Simulation summary

1. AlCrF6 (Fm-3m): PBE bulk modulus 116 GPa